DFT results

compound, symmetry, case, functional, result
Ag4Ni3O10Sb2, #12, at a temperature of 300 K, r²SCAN+U, phonon frequency below which 50% of the heat is carried for a grain size of 100 nm 101 1/cm; phonon frequency below which 90% of the heat is carried for a grain size of 100 nm 224 1/cm
Fe2NbS3, #11, -, r²SCAN+rVV10, site-projected magnetic moment of Nb -0.48 μB